DFT results

At the r2SCAN+D3(BJ) level, Ga2Sc [Cmcm] shows a cell volume V of 215.5 Å³ and a number of formula units Z of 4.
At the r2SCAN+rVV10 level, CdPrPSe [P3m1] shows a cell volume V (Z = 1) of 108.2 Å³.
According to SevenNet-l3i5 (machine-learned potential), CrIr5 [P-62m] has a cell volume V of 84.81 Å³ and a number of atoms in the cell of 6.
According to r2SCAN+rVV10, SnRb2Te2S [P-1] has a cell volume V (Z = 2) of 478.1 Å³.
According to PET-OMat-S (machine-learned potential), ZnCd2S2Se [Imm2] has a cell volume V of 302.8 Å³, a number of formula units Z of 2 and a volume per atom of 25.23 Å³.
According to PBE, L11 CuNi [R-3m] has a cell volume V (hexagonal axes) of 68.05 Å³, a number of atoms in the cell of 6 and a volume per atom of 11.34 Å³.
At the r2SCAN level, As2SeO6 [Ccce] (remark: doubtful: it relaxed to a cell whose proportions differ from the given one's by over 8%) shows a cell volume V (36 atoms) of 450.6 Å³.
According to r2SCAN, ZnBa [Pm-3m] has a cell volume V (Z = 1) of 67.93 Å³.
According to r2SCAN+SOC, PdIn [P213] has a cell volume V of 142.8 Å³, a number of formula units Z of 4 and a volume per atom of 17.85 Å³.
At the HSE06 level, Ga2ZnSe2 [R-3m] (remark: doubtful: it relaxed to a cell whose proportions differ from the given one's by over 8%) shows a cell volume V (hexagonal axes, 15 atoms) of 427.8 Å³ and a volume per atom of 28.52 Å³.
According to PBEsol, D019 YAl3 [P63/mmc] has a cell volume V of 153.3 Å³ and a number of formula units Z of 2.
According to MACE-MPA-0 (machine-learned potential), Sr2ScNbO6 [C2/m] has a cell volume V (20 atoms) of 271.5 Å³.
According to PBE, beta-tridymite silicon(IV) oxide has a cell volume V of 207.6 Å³ and a number of formula units Z of 4.
At the r2SCAN level, IrUB3 [P63/mmc] shows a cell volume V (Z = 2) of 114.7 Å³ and a volume per atom of 11.47 Å³.
According to HSE06, Cd3Zn2MgSe3Te3 [Cm] has a cell volume V of 710.0 Å³ and a number of formula units Z of 2.
According to r2SCAN, V5S4 [I4/m] has a cell volume V (18 atoms) of 252.6 Å³.